Calculated properties

glassy nickel-silicon-boron-phosphorus (66 at.% Ni, 8 at.% Si, 15 at.% B and 11 at.% P)
functional: DFT (r2SCAN)
remark: a learned potential made the glass; this method failed its lab check
total thermal conductivity at 300 K: 5.51 W/(m K)
electronic thermal conductivity at 300 K: 4.72 W/(m K)
vibrational thermal conductivity at 300 K: 0.80 W/(m K)

IrLiK2Cl6 (space group I4/m)
functional: PET-MAD-S 1.6 (machine-learned potential)
remark: without LO-TO splitting
highest zone-center phonon: 339 cm-1

AlGaCu2Te4 (space group I-4), (001) face, top layer Ga (out of CuGa), then 2 Te, from the bulk band edges
functional: r2SCAN+rVV10
surface electron affinity: 3.82 eV

BiLaSr (space group I4/mmm)
functional: r2SCAN+rVV10
interband ε2 (3 eV): 15
interband ε2 (5 eV): 8.1

alpha-NaFeO2-type SrHfN2 (space group R-3m), interstitial Hf, in the growth that favours it most
functional: r2SCAN with HSE06 band edges
remark: further charges may be stable
formation energy with Fermi level at valence band top (charge +4): 0.95 eV
formation energy with Fermi level at valence band top (charge +3): 2.12 eV
formation energy with Fermi level at valence band top (charge +2): 3.30 eV
formation energy with Fermi level at valence band top (charge +1): 4.48 eV
formation energy with Fermi level at valence band top (charge 0): 5.67 eV

rhodium(III) sulfide (space group R-3c)
functional: hybrid DFT (HSE06)
electronic permittivity: 15.4
refractive index: 3.92
birefringence: 0.125
reflectance below the gap: 0.353
electronic polarisability: 16.1 Å³ per formula unit

Ca2MgAsP (space group Cmc21), holes
functional: r2SCAN+SOC
Seebeck coefficient at 900 K (doping 1e+18 per cm³): 716 μV/K
Seebeck coefficient at 900 K (doping 1e+19 per cm³): 518 μV/K
Seebeck coefficient at 900 K (doping 1e+20 per cm³): 324 μV/K
Seebeck coefficient at 900 K (doping 1e+21 per cm³): 154 μV/K

La2CuGaS5 (space group Cmc21)
functional: DFT (r2SCAN)
mean Bader charge (La): 1.91 e
mean Bader charge (Cu): 0.48 e
mean Bader charge (Ga): 1.31 e
mean Bader charge (S): -1.12 e

fluorine (space group P2_1/c)
functional: rVV10
remark: without LO-TO splitting
highest zone-center phonon: 902 cm-1

ReW2C3 (space group P-6m2), (20-21) face
functional: DFT (r2SCAN)
surface energy: 3.56 J/m2

Mo2CH (space group R-3m), spin-orbit: if heavy
functional: DFT (r2SCAN)
logarithmic mean energy of the phonons that couple in r2SCAN, with any correction for spin-orbit coupling: 29.4 meV
London penetration depth without defects in r2SCAN, with any correction for spin-orbit coupling: 43 nm
coherence length without defects in r2SCAN, with any correction for spin-orbit coupling: 33 nm
spread of the superconducting gap over the Fermi surface in r2SCAN, with any correction for spin-orbit coupling: 49 %
product of λ and the phonons' mean square energy in r2SCAN, with any correction for spin-orbit coupling: 1495 meV²
thermodynamic critical field at 0 K: 173 mT

Zn3BeS4 (space group Amm2)
functional: SevenNet-0 (machine-learned potential)
bulk modulus: 75 GPa

Li7TaO6 (space group R3), holes
functional: r2SCAN+SOC
Seebeck coefficient at 600 K (doping 1e+18 per cm³): 763 μV/K
Seebeck coefficient at 600 K (doping 1e+19 per cm³): 565 μV/K
Seebeck coefficient at 600 K (doping 1e+20 per cm³): 370 μV/K
Seebeck coefficient at 600 K (doping 1e+21 per cm³): 198 μV/K

Mo3V2 (space group R-3m)
functional: DFT (r2SCAN)
width of hyperbolic range: 0.00 eV
mean interband ε2 from 800 to 2500 nm: 50

YSc3O (space group Pm-3m), at 0.5 GPa
functional: hybrid DFT (HSE06)
theoretical band gap: 0.00 eV

SnF3 (space group C2/c)
functional: hybrid DFT (HSE06)
theoretical least direct gap: 4.95 eV
theoretical band gap with spin-orbit coupling: 4.94 eV
theoretical least direct gap with spin-orbit coupling: 4.94 eV

Mg2La (space group P6_3/mmc)
functional: DFT (r2SCAN)
electron phonon coupling lambda: 0.81
three lowest branches share of lambda: 25 %
superconducting temperature: 3.4 K
superconducting temperature anisotropic: 3.5 K
superconducting temperature by McMillan's formula: 3.6 K
superconducting temperature by Allen and Dynes formula: 3.8 K
measured: Mg2La (C15, Fd-3m): superconducting temperature = 1.05 K

zinc-blende magnesium selenide, +2.4% shear strain between [001] and [110]
functional: DFT (r2SCAN)
energy relative to the unstrained cell: 1.249 meV/atom
shear stress: 0.639 GPa

WBa2O5 (space group Pnma), mobile electrons
functional: HSE06+SOC
Seebeck coefficient at 300 K (doping 1e+18 per cm³): -667 μV/K
Seebeck coefficient at 300 K (doping 1e+19 per cm³): -468 μV/K
Seebeck coefficient at 300 K (doping 1e+20 per cm³): -270 μV/K
Seebeck coefficient at 300 K (doping 1e+21 per cm³): -77 μV/K

Ga2Se5 (space group I4/m)
functional: PBEsol+D3(BJ)
remark: doubtful
hole mass (harmonic mean over directions): 0.693 m_e

AgBiF4 (space group I41md)
functional: DFT (r2SCAN)
volume: 18.3 Å³/atom

MgTi2Pt3 (space group P4/mmm)
functional: DFT (r2SCAN)
field gradient Vzz (Mg): -0.11 ×10²¹ V/m²
field gradient's asymmetry (Mg): 0.00
quadrupole coupling size (Mg): 0.523 MHz
highest NQR line (Mg): 0.157 MHz
field gradient Vzz (Ti): 0.23 ×10²¹ V/m²
field gradient's asymmetry (Ti): 0.00

V2TaO6 (space group P1)
functional: r2SCAN+U
elastic constant (C24): 6.2 GPa
elastic constant (C25): 10.7 GPa
elastic constant (C26): -17.2 GPa
elastic constant (C34): 0.5 GPa
elastic constant (C35): 20.5 GPa
elastic constant (C36): -3.5 GPa

RuZr2 (space group P4/mmm)
functional: DFT (r2SCAN)
plasma frequency: 4.17 eV
rms Fermi velocity: 4.78 ×10⁵ m/s
resistivity times mean free path: 14.2 ×10⁻¹⁶ Ω m²
lowest plasma frequency: 3.41 eV
highest plasma frequency: 4.50 eV
resistivity times mean free path along best axis: 12.2 ×10⁻¹⁶ Ω m²

TiZr2N (space group Immm), (010) face, 8.1 Å film
functional: DFT (r2SCAN)
mean distance to the nearest neighbour: 2.139 Å
distance between the film's outermost nuclei: 6.450 Å
shortest distance between two atoms: 1.948 Å

Ga3Zr5 (space group P6_3/mcm), (0001) face, top layer 2 Zr, then Zr3Ga3
functional: DFT (r2SCAN)
work function: 3.01 eV

C16H12FNO5S (space group P-1)
functional: r2SCAN+rVV10
electrons per atom (filled shells, C 2p): 2.7
band centre from the valence band top (filled shells, C 2p): -4.66 eV
electrons per atom (filled shells, H 1s): 0.7
band centre from the valence band top (filled shells, H 1s): -5.24 eV
electrons per atom (filled shells, O 2p): 4.6
band centre from the valence band top (filled shells, O 2p): -3.98 eV

Al3MoHf2 (space group R-3m)
functional: rSCAN
density of states within about 0.2 eV of the Fermi level: 0.599 states/eV per atom

Fe3Sb2 (space group P-6m2)
functional: r2SCAN+rVV10
density: 8.19 g/cm³
energy above competing phases: 173 meV/atom
cohesive energy: 3.90 eV/atom
states at Fermi level: 0.53 per eV per atom

NbB4 (space group P6_3/mmc)
functional: DFT (PBEsol)
density of states within about 0.2 eV of the Fermi level: 0.295 states/eV per atom

CsAlF4·2H2O (space group C2/c)
functional: hybrid DFT (HSE06)
theoretical band gap: 8.64 eV

GaCu2La3 (space group Cmmm)
functional: DFT (r2SCAN)
mean Bader charge (La): 1.19 e
mean Bader charge (Cu): -1.18 e
mean Bader charge (Ga): -1.22 e